First-principles data

crystal & space group & functional & result \\
\hline
K2VIO7 & P-1 & r²SCAN+U & unit-cell volume 355.7 Å³; number of atoms in the cell 22; volume per atom 16.17 Å³ \\
Ti2Rh5ZnB2 & P4/mbm & DFT-r2SCAN & unit cell volume (Z = 2) 249.6 Å³ \\
Co2Ni3 & Immm & DFT-PBEsol & volume of the unit cell (Z = 2) 103.6 Å³ \\
TaZnAl & Imma & DFT-PBE & cell volume 183.0 Å³; number of formula units Z 4 \\